First-principles data

## As2 Ni2 Sr1 (I4/mmm), +1.5% (100) biaxial strain
HSE12s results
remark: without LO-TO splitting
highest Γ-point phonon frequency: 230 1/cm

## Au4 Bi1 La2 Zn1 (P-3m1)
r²SCAN results
reflection dip wavelength λ_dip: 720 nm
reflectance at the dip minimum: 51 %